Simulation summary

Task: estimate the DFT-r2SCAN result for the yttrium copper selenide YCu₂Se₃ (space group C2/m, monoclinic).
Answer: DOS at E_F 0.63 per eV per atom

Q: What does DFT-r2SCAN give for the yttrium copper silicide YCu₆Si₂ (space group P4/mmm, tetragonal)?
A: The 4d-projected electron count per Y site in the occupied bands is 2.3, the barycentre of the filled part of the Y 4d band referenced to the Fermi energy is -2.86 eV, the 3d-projected electron count per Cu site in the occupied bands is 9.8, the barycentre of the filled part of the Cu 3d band referenced to the Fermi energy is -3.34 eV, the 3p-projected electron count per Si site in the occupied bands is 3.3 and the barycentre of the filled part of the Si 3p band referenced to the Fermi energy is -3.90 eV.